Computed values

Compound & Symmetry & Theory & Net magnetic moment [μB per atom] \\
\hline
AlInY2Zn & P2_1/m & r2SCAN meta-GGA & 0.12 \\